Simulation summary

Hf$_{2}$TiZn$_{3}$ [P4/mmm, #123] by r2SCAN meta-GGA → distance to the convex hull 21 meV per atom, E$_{coh}$ 3.87 eV/atom, DOS at the Fermi level 0.25 per eV per atom, band-structure Sommerfeld coefficient γ$_{band}$ 3.48 mJ/(mol K²), volumetric mass density 9.89 g/cm3, formation energy with SOC -0.231 eV/atom
EuMgGe [Pnma] by r2SCAN meta-GGA → distance to the convex hull 0.0 meV per atom, E$_{coh}$ 3.25 eV/atom, DOS at the Fermi level 0.41 per eV per atom, band-structure Sommerfeld coefficient γ$_{band}$ 2.88 mJ/(mol K²), volumetric mass density 5.67 g/cm3